According to r2SCAN+D3(BJ)-ATM, Cd3Zn2Te5 [Imm2] has a volume of the unit cell (20 atoms) of 638.9 Å³ and a volume per atom of 31.95 Å³.
According to r2SCAN-L, ZrFePd2 [I4/mmm] has a unit cell volume of 127.4 Å³ and a number of atoms in the cell of 8.
At the r2SCAN meta-GGA level, Li3Al3Sb2As2 [F-43m] shows a unit cell volume of 1769 Å³ and a number of atoms in the cell of 80.
According to r2SCAN meta-GGA, Cs2KAs [F-43m] has a unit cell volume (16 atoms) of 634.7 Å³.
According to r2SCAN meta-GGA, CsLiCrO4 [F-43m] has a unit cell volume (Z = 4) of 534.4 Å³.
According to BLYP, BaCaSn2O6 [P4/mmm] has a volume of the unit cell of 148.5 Å³ and a number of formula units Z of 1.
According to r2SCAN meta-GGA, TaSeBr [P-1] has a conventional cell volume of 305.4 Å³ and a number of atoms in the cell of 12.
At the DFT (PBEsol) level, Ti2SiGe [Pmmm] shows a volume of the conventional unit cell of 59.40 Å³ and a number of formula units Z of 1.
At the DFT (PBEsol) level, TaVMoC2 [R3m] shows a conventional cell volume (hexagonal axes) of 168.6 Å³ and a number of formula units Z of 3.
According to DFT (PBEsol), Li4CuNI2 [Immm] has a unit cell volume (Z = 2) of 309.9 Å³.
According to r2SCAN+D4, PNH5Cl [Pmn2_1] has a unit cell volume of 200.0 Å³ and a number of atoms in the cell of 16.
According to r2SCAN meta-GGA, GaAl3N3P [Amm2] has a conventional cell volume (Z = 2) of 203.8 Å³.
At the DFT (PBE) level, simple cubic Bi shows a conventional cell volume (1 atom) of 34.88 Å³ and a volume per atom of 34.88 Å³.
At the DFT (PBEsol) level, Cu4Zn5 [I4/mmm] shows a unit cell volume of 225.5 Å³ and a number of atoms in the cell of 18.
At the vdW-DF-cx level, GeS2 [P4_2/nmc] shows a volume of the unit cell of 130.6 Å³, a number of atoms in the cell of 6 and a volume per atom of 21.76 Å³.
According to r2SCAN+rVV10, HfSiP [P4/nmm] has a volume of the conventional unit cell of 99.48 Å³, a number of atoms in the cell of 6 and a volume per atom of 16.58 Å³.
At the r2SCAN meta-GGA level, UCo5Si3 [P4/mmm] (remark: doubtful) shows a unit cell volume of 116.0 Å³ and a number of formula units Z of 1.
At the r2SCAN+rVV10 level, CeNi [Cmcm] shows a volume of the conventional unit cell (8 atoms) of 159.5 Å³.
According to r2SCAN+D4, BiAlBr6 [C2/m] has a unit cell volume of 1134 Å³ and a number of atoms in the cell of 32.
According to r2SCANh, Ge4TeSe3 [R3m] has a volume of the conventional unit cell (hexagonal axes) of 638.2 Å³ and a number of formula units Z of 3.
According to r2SCAN+rVV10, Rb2TaSBr5 [I4mm] has a cell volume V of 560.2 Å³, a number of formula units Z of 2 and a volume per atom of 31.12 Å³.
At the r2SCAN+D3 level, rhombohedral CsGeCl3 [R3m] shows a cell volume V (hexagonal axes, 15 atoms) of 469.9 Å³ and a volume per atom of 31.33 Å³.
At the SevenNet-l3i5 (machine-learned potential) level, Zr2NbCN2 [Imm2] shows a unit cell volume (12 atoms) of 145.4 Å³.
At the PBE+U level, DyCo3O6 [Cmmm] shows a cell volume V of 224.0 Å³ and a number of formula units Z of 2.